Computed values

CmPdBi (space group F-43m, #216) | r2SCAN+rVV10 | E<sub>hull</sub>: 0.0 meV/atom | E<sub>coh</sub> per atom: 4.64 eV/atom | electronic DOS g(E<sub>F</sub>): 0.003 per eV per atom | bare Sommerfeld coefficient: 0.008 ×10⁻⁴ k_B/K per atom | calculated density: 12.17 g/cc | net magnetic moment: 0.00 μB per formula unit
LaAu<sub>2</sub>Zn<sub>3</sub> (space group P6/mmm, #191) | r2SCAN | E<sub>hull</sub>: 5 meV/atom | E<sub>coh</sub> per atom: 3.07 eV/atom | electronic DOS g(E<sub>F</sub>): 0.52 per eV per atom | bare Sommerfeld coefficient: 7.38 mJ/(mol K²) | calculated density: 10.53 g/cc | formation energy per atom including spin-orbit coupling: -0.553 eV/atom
Mn<sub>5</sub>Se<sub>8</sub> (space group F-43m, #216) | r2SCAN | E<sub>hull</sub>: 23 meV/atom | E<sub>coh</sub> per atom: 3.53 eV/atom | electronic DOS g(E<sub>F</sub>): 0.39 per eV per atom | bare Sommerfeld coefficient: 12.0 mJ/(mol K²) | calculated density: 5.18 g/cc
MgFeAl4 (space group Pmma) | r2SCAN | E<sub>hull</sub>: 57 meV/atom | E<sub>coh</sub> per atom: 3.56 eV/atom | electronic DOS g(E<sub>F</sub>): 0.25 per eV per atom | bare Sommerfeld coefficient: 3.54 mJ/(mol K²) | calculated density: 3.25 g/cc